harmonic phonons in HSE06 (as a correction to r2SCAN's) predicts that sinhalite (MgAlBO₄) has a mean phonon wavenumber at the HSE06 level of 550.8 cm^-1, an E_ZPE from HSE06 phonons of 102.4 meV/atom, a HSE06 frequency of the lowest cell-doubling zone-boundary mode (imaginary modes shown as negative) of 86 cm^-1 and a maximum phonon frequency (HSE06) of 1235 cm^-1.
harmonic phonons in HSE06 (as a correction to r2SCAN's, with PBEsol+U's Born charges) gives monoclinic Ca₂MnTiO₆ (space group P2₁/c) a mean phonon wavenumber at the HSE06 level of 364 cm^-1, an E_ZPE from HSE06 phonons of 67.7 meV/atom, a HSE06 frequency of the lowest cell-doubling zone-boundary mode (imaginary modes shown as negative) of 104 cm^-1, a highest HSE06 phonon frequency of 831 cm^-1, a per-axis RMS thermal displacement of O atoms at 0 K from HSE06 of 0.0548 Å and an average force constant of oxygen (HSE06) of 203 N/m.